DFT results

Q: What does anisotropic Eliashberg theory in r2SCAN give for Nd₃As₂Se [Immm]?
A: The r2SCAN superconducting critical temperature from the anisotropic Eliashberg equations with any spin–orbit coupling (SOC) correction applied is 0.0 K.